Simulation summary

With DFT-r2SCAN, we obtain for CuTiH [P4/nmm] a heat of formation of -0.30 eV per atom.
Calculations on Fe$_3$MnWGe$_2$ [R3m] with DFT-PBE yield a heat of formation of -0.08 eV per atom.
Calculations on Pt$_{12}$Gd$_2$B$_5$ [P1] with DFT-r2SCAN yield a heat of formation of -0.62 eV per atom.
Calculations on CdGeO$_3$ [R$\bar{3}$c] with DFT-r2SCAN yield a heat of formation of -1.55 eV per atom.
Calculations on AlGaRu [I4mm] with DFT-r2SCAN yield a heat of formation of -0.58 eV per atom.
With DFT-HSE06, we obtain for CuTaBa$_3$As$_4$ [P2$_1$/m] a heat of formation of -0.99 eV per atom.
Calculations on nevskite (BiSe) [P$\bar{3}$m1] with r2SCAN+rVV10 yield a heat of formation of -0.36 eV per atom. Experimentally, BiSe (P-3m1) has a formation enthalpy of -44 kJ/mol (298.15 K, solution calorimetry).
Calculations on HgSrCl$_4$ [I4$_1$/a] with r2SCAN+rVV10 yield a heat of formation of -1.87 eV per atom.
With DFT-PBEsol, we obtain for Li4CuAsF3 [P6/mmm] a heat of formation of -1.65 eV per atom.
With r2SCAN+rVV10, we obtain for Bi$_2$In$_2$Cs [I4/mmm] a heat of formation of -0.34 eV per atom.
Calculations on Ru$_5$Sc$_2$B$_4$ [Pbam] with DFT-r2SCAN yield a heat of formation of -0.68 eV per atom.
With DFT-r2SCAN, we obtain for BeB2S4 [I-42m] a heat of formation of -0.61 eV per atom.
Calculations on Mg2Mn3O8 [R-3m] with r2SCAN+U yield a heat of formation of -2.24 eV per atom.
Calculations on Mn$_3$CuO$_4$ [R3m] with DFT-r2SCAN yield a heat of formation of -1.58 eV per atom.
With DFT-r2SCAN, we obtain for TlYLi$_2$ [Fm$\bar{3}$m] a heat of formation of -0.32 eV per atom.
Calculations on AgK$_2$Cl$_3$ [Imm2] with r2SCAN+rVV10 yield a heat of formation of -1.71 eV per atom.